Task: estimate the r2SCAN+rVV10 result for IrBaP [P2₁3, no. 198].
Answer: shear modulus of elasticity 37 GPa and elastic modulus 99 GPa